Compound	Space group	Theory	Result
RuNi2Al3	P-3m1	SevenNet-l3i5 (machine-learned potential)	unit cell volume (Z = 1) 75.18 Å³; volume per atom 12.53 Å³
Ni2SiSe4	Fd-3m	DFT-LDA	unit cell volume 1019 Å³; number of formula units Z 8
ZnSnP2O8	C2/m	MACE-MPA-0 (machine-learned potential)	conventional cell volume (Z = 2) 300.9 Å³; volume per atom 12.54 Å³
MgPtGa	P-62m	r2SCAN meta-GGA	unit cell volume 151.1 Å³; number of formula units Z 3
Se3 Sn1	P4/mmm	DFT-LDA	unit cell volume (Z = 1) 92.73 Å³; volume per atom 23.18 Å³
Ba2 Cu1 I1 O2	P2_1/m	HSE06 hybrid DFT	unit-cell volume (24 atoms) 689.5 Å³
F7 Fe1 Mn1 Na2	Imma	r2SCAN+U	cell volume 585.6 Å³; number of formula units Z 4
Bi1 Cs1 Se2	R-3m	r2SCAN meta-GGA	cell volume V (hexagonal axes) 411.2 Å³; number of formula units Z 3; volume per atom 34.27 Å³